{"compound": "gallium aluminum oxide Ga3AlO6", "space_group": "R3", "method": "PBEsol", "unit cell volume (hexagonal axes) [Å³]": 282.7, "number of formula units Z": 3}
{"compound": "calcium zinc germanide CaZnGe", "space_group": "P6_3/mmc", "method": "r2SCAN", "unit cell volume [Å³]": 129.7, "number of atoms in the cell": 6, "volume per atom [Å³]": 21.61}
{"compound": "rocksalt europium(II) selenide", "method": "optB88-vdW", "unit cell volume [Å³]": 225.3, "number of atoms in the cell": 8}
{"compound": "cesium potassium mercury fluoride CsKHg2F6", "space_group": "P4/mmm", "method": "r2SCAN", "unit cell volume [Å³]": 188.1, "number of formula units Z": 1}
{"compound": "sodium rhodium germanide NaRh2Ge", "space_group": "Fm-3m", "method": "PBEsol", "unit cell volume (Z = 4) [Å³]": 221.9}
{"compound": "niobium manganese aluminum germanide NbMn6Al2Ge4", "space_group": "P6/mmm", "method": "r2SCAN", "unit cell volume [Å³]": 183.3, "number of atoms in the cell": 13}
{"compound": "SrAuAs", "space_group": "P-6m2", "method": "PET-MAD-S 1.6 (machine-learned potential)", "unit cell volume (9 atoms) [Å³]": 223.4}
{"compound": "Al4AsGa4PSb6", "space_group": "Cm", "method": "r2SCAN", "unit cell volume [Å³]": 875.7, "number of formula units Z": 2}
{"compound": "ruthenium iridium germanide RuIrGe2", "space_group": "Pmc2_1", "method": "LDA", "unit cell volume (Z = 2) [Å³]": 115.1, "volume per atom [Å³]": 14.38}
{"compound": "As2BrGe4I", "space_group": "Cm", "method": "PBEsol", "unit cell volume (16 atoms) [Å³]": 380.2, "volume per atom [Å³]": 23.76}
{"compound": "yttrium indium gallium oxide Y2InGaO6", "space_group": "R3", "method": "MACE-MPA-0+D3(BJ) (machine-learned potential)", "unit cell volume (hexagonal axes) [Å³]": 390.7, "number of formula units Z": 3, "volume per atom [Å³]": 13.02}
{"compound": "vanadium iridium silicide V9Ir3Si4", "space_group": "P-4m2", "method": "r2SCAN", "unit cell volume (16 atoms) [Å³]": 206.4}
{"compound": "CdO6SnTe", "space_group": "R3", "method": "HSE06", "unit cell volume (hexagonal axes, 27 atoms) [Å³]": 377.7}
{"compound": "BiBrPo", "space_group": "P3m1", "method": "r2SCAN+rVV10", "unit cell volume (3 atoms) [Å³]": 107.3}
{"compound": "Ba8GaInO24Sb6", "space_group": "I-4m2", "method": "r2SCAN+rVV10", "unit cell volume [Å³]": 1150, "number of atoms in the cell": 80}
{"compound": "Bi2MoO6", "space_group": "I-42m", "method": "PBEsol", "unit cell volume (18 atoms) [Å³]": 279.8, "volume per atom [Å³]": 15.55}
{"compound": "intermetallic Cu2Sn", "space_group": "P4/nmm", "method": "MS1", "unit cell volume [Å³]": 92.08, "number of formula units Z": 2}
{"compound": "beryllium mercury zinc telluride BeHgZnTe3", "space_group": "Imm2", "method": "PBEsol", "unit cell volume [Å³]": 334.0, "number of formula units Z": 2}
{"compound": "C14H8S2", "space_group": "P2_1/c", "method": "HSE06+D3", "unit cell volume [Å³]": 1078, "number of formula units Z": 4, "volume per atom [Å³]": 11.23}
{"compound": "C2F6O6S2Zn", "space_group": "R-3", "method": "MACE-MPA-0+D3(BJ) (machine-learned potential)", "unit cell volume (hexagonal axes) [Å³]": 695.4, "number of atoms in the cell": 51, "volume per atom [Å³]": 13.63}
{"compound": "Ag2Au3CuIn4Sn2", "space_group": "Fmm2", "method": "PET-MAD-S 1.6 (machine-learned potential)", "unit cell volume (Z = 4) [Å³]": 1068}
{"compound": "orthorhombic gallium ferrite", "method": "r2SCAN", "unit cell volume (40 atoms) [Å³]": 415.6}
{"compound": "Hg2Mg2SSe5Zn2", "space_group": "Cm", "method": "HSE06", "unit cell volume [Å³]": 615.1, "number of formula units Z": 2}
{"compound": "Fe3La7MgMn4O24", "space_group": "R3", "method": "HSE06", "unit cell volume (hexagonal axes, Z = 3) [Å³]": 1368, "volume per atom [Å³]": 11.69}